First-principles data

r²SCAN+rVV10 gives AgPu2S4 (Fd-3m) an ε_2^inter(0.5 eV) of 2.0, an ε_2^inter(0.75 eV) of 3.9, an ε_2^inter(1 eV) of 3.5, an ε_2^inter(1.25 eV) of 3.1, an ε_2^inter(1.5 eV) of 3.6 and an ε_2^inter(2 eV) of 3.7.

r²SCAN shifted to the HSE06 gap gives Tl2IrF6 (P-3m1) a calculated energy difference ΔE (absorption onset minus band gap) of 0.09 eV, a threshold energy for direct absorption of 10 per micrometer of 5.51 eV, an α_dir(589 nm) of 4.7 per μm and an ideal solar cell efficiency η (thickness L = 0.5 μm, direct absorption) of 6.0 %.